First-principles data

SrGeAs2O8 (C2/m, no. 12) by r²SCAN -> energy separation between the two highest valence bands 0.10 eV
MgRb3Ge2Br9 (P-3m1, no. 164) by r2SCAN+rVV10 -> energy separation between the two highest valence bands 0.89 eV
CuKO2 (Cmcm, no. 63) by r²SCAN -> energy separation between the two highest valence bands 0.03 eV
Sr2Li2AsP (P-6m2, no. 187) by r²SCAN -> energy separation between the two highest valence bands 0.00 eV
C7H6ClNO5 (P-1, no. 2) by r2SCAN+rVV10 -> energy separation between the two highest valence bands 0.45 eV
α-Dy2Si2O7 by r²SCAN -> energy separation between the two highest valence bands 0.06 eV
K8H3Br4Cl (R-3m, no. 166) by r2SCAN+rVV10 -> energy separation between the two highest valence bands 0.00 eV
Ba2Zn3F10 (C2/m) by r²SCAN -> energy separation between the two highest valence bands 0.00 eV
C6H8Cl2N2O2Zn (Pc) by r2SCAN+rVV10 -> energy separation between the two highest valence bands 0.00 eV
TlNa5O4 (Pbca, no. 61) by r²SCAN -> energy separation between the two highest valence bands 0.00 eV
ZrHg3Se2F6 (P-3m1, no. 164) by r²SCAN -> energy separation between the two highest valence bands 0.00 eV
Sr5As4 (Cmce, no. 64) by r2SCAN+rVV10 -> energy separation between the two highest valence bands 0.27 eV
BiCsSeS (R3m, no. 160) by r2SCAN+rVV10 -> energy separation between the two highest valence bands 0.47 eV
InY2Rb3S6 (C2/m, no. 12) by r2SCAN+rVV10 -> energy separation between the two highest valence bands 0.00 eV
PdRb2I4 (P4/mmm, no. 123) by r2SCAN+rVV10 -> energy separation between the two highest valence bands 0.25 eV
Rb2HPO4 (P21) by r²SCAN -> energy separation between the two highest valence bands 0.00 eV
ScAgCaSe3 (Cmcm, no. 63) by r²SCAN -> energy separation between the two highest valence bands 0.00 eV
Na2AgSb (Cmcm) by r2SCAN+rVV10 -> energy separation between the two highest valence bands 0.22 eV
Y4Te3Se2S2 (C2/m, no. 12) by r2SCAN+rVV10 -> energy separation between the two highest valence bands 0.03 eV
Ca2TeI2 (P-3m1, no. 164) by r2SCAN+rVV10 -> energy separation between the two highest valence bands 0.00 eV
LaKFr2I6 (Fm-3m, no. 225) by r2SCAN+rVV10 -> energy separation between the two highest valence bands 0.00 eV
NH4K5Zn4Sn5S17 (I-4m2, no. 119) by r2SCAN+rVV10 -> energy separation between the two highest valence bands 0.05 eV
Mg2SnSiAs4 (I-4) by r2SCAN+rVV10 -> energy separation between the two highest valence bands 0.03 eV
Cu2Rb3CsAs2 (Pm, no. 6) by r2SCAN+rVV10 -> energy separation between the two highest valence bands 0.47 eV